* ordered In0.5Ga0.5Sb (space group P3m1, #156): PBEsol cell volume V (4 atoms) 125.4 Å³, volume per atom 31.36 Å³
* ordered K0.75Na0.25F (space group Pm-3m, #221): PET-MAD-S 1.6 (machine-learned potential) cell volume V 141.0 Å³, number of atoms in the cell 8